- orthorhombic Mn3Ga2Al in Cmmm, orthorhombic: PET-OMat-S (machine-learned potential) volume of the unit cell (12 atoms) 159.5 Å³
- rhombohedral BaPb3 in R-3m, rhombohedral: r²SCAN volume of the unit cell (hexagonal axes, Z = 9) 1235 Å³
- tetragonal CoAg6Sn in P4/nmm, tetragonal: r²SCAN volume of the unit cell 1402 Å³, number of formula units Z 10, volume per atom 17.52 Å³
- triclinic Bi2HgO4 in P-1, triclinic: r2SCAN+rVV10 volume of the unit cell 121.5 Å³, number of atoms in the cell 7
- Y2TeSe2 in Immm: rev-vdW-DF2 volume of the unit cell (Z = 2) 314.9 Å³, volume per atom 31.49 Å³
- monoclinic La3Si4Sn2 in C2/m, monoclinic: PET-OMat-S (machine-learned potential) volume of the unit cell 449.1 Å³, number of formula units Z 2
- Os2B3 in P63/mmc: DFT-LDA volume of the unit cell 92.59 Å³, number of formula units Z 2, volume per atom 9.259 Å³
- monoclinic FePd4Ni7 in P2/m, monoclinic: PET-OMat-S (machine-learned potential) volume of the unit cell 149.8 Å³, number of formula units Z 1
- LaZr4N6 in Cmcm: r²SCAN volume of the unit cell (Z = 4) 583.4 Å³
- monoclinic Y2TiVO6 in P21/c, monoclinic: r2SCAN+U volume of the unit cell 229.6 Å³, number of formula units Z 2, volume per atom 11.48 Å³
- monoclinic Ba2AuN2 in C2/c, monoclinic: GGA-PBEsol volume of the unit cell 472.4 Å³, number of formula units Z 4, volume per atom 23.62 Å³
- orthorhombic HfFeSi in Pnma, orthorhombic: r²SCAN volume of the unit cell (Z = 4) 178.4 Å³, volume per atom 14.87 Å³
- Ga2AlB2As5 in R3m: PET-OMAD-S (machine-learned potential) volume of the unit cell (hexagonal axes) 567.9 Å³, number of atoms in the cell 30
- cubic In3AlP4 in P-43m, cubic: r²SCAN volume of the unit cell 194.5 Å³, number of formula units Z 1, volume per atom 24.31 Å³
- Li3Te2 in P-3m1: HISS volume of the unit cell (5 atoms) 116.6 Å³
- Zn2SnGeP4 in I-4: MACE-MPA-0 (machine-learned potential) volume of the unit cell 352.8 Å³, number of atoms in the cell 16
- tetragonal LiAgHgBr4 in I-4, tetragonal: HSE volume of the unit cell (Z = 2) 448.7 Å³
- monoclinic KSbO2 in C2/c, monoclinic: r²SCAN volume of the unit cell 302.2 Å³, number of formula units Z 4
- rhombohedral YAgO2 in R-3m, rhombohedral: r2SCANh volume of the unit cell (hexagonal axes) 197.2 Å³, number of formula units Z 3
- tetragonal BaSrCl4 in P4/mmm, tetragonal: DFT-LDA volume of the unit cell (6 atoms) 167.0 Å³
- monoclinic NaScAs2O7 in C2, monoclinic: HSE volume of the unit cell 290.7 Å³, number of formula units Z 2
- orthorhombic Zr3GeO8 in Pmmm, orthorhombic: SevenNet-l3i5 (machine-learned potential) volume of the unit cell 130.9 Å³, number of atoms in the cell 12
- orthorhombic MgSeO3·H2O in Pmn21, orthorhombic: r2SCAN+rVV10 volume of the unit cell 190.6 Å³, number of formula units Z 2
- tetragonal ScAu2 in I4/mmm, tetragonal: LAK volume of the unit cell 116.0 Å³, number of formula units Z 2